At the MVS level, L12 AgPd3 (-0.75% (001) biaxial strain) shows a density of states N(E) averaged over approximately E_F ± 0.2 eV of 1.008 states/eV per atom.
At the r2SCAN level, In4Mg4Sr5 (space group I4/m) shows a density of states at the Fermi energy of 0.67 per eV per atom.